Calculated properties

formula; symmetry; functional; result
rhombohedral SrNi4O8; R-3m; DFT (PBEsol); "unit cell volume (hexagonal axes) 486.9 Å³; number of atoms in the cell 39"
orthorhombic CoNi2B3; Cmcm; BLYP; "unit cell volume 200.9 Å³; number of formula units Z 4"
ScNi4Al; F-43m; r2SCAN meta-GGA; unit cell volume (24 atoms) 301.4 Å³
cubic CaHf8Zr12Nb6N27; Fm-3m; r2SCAN meta-GGA; unit cell volume (216 atoms) 2521 Å³
VCo2Pd; R-3m; DFT (PBE); unit cell volume (hexagonal axes, Z = 9) 443.2 Å³
MgZn5Te6; R3; MACE-MPA-0 (machine-learned potential); unit cell volume (hexagonal axes, 36 atoms) 1105 Å³
orthorhombic CuSbSe; Pnma; r2SCAN meta-GGA; unit cell volume (12 atoms) 297.9 Å³
monoclinic Y4InN5; C2/m; r2SCAN meta-GGA; "unit cell volume (20 atoms) 285.6 Å³; volume per atom 14.28 Å³"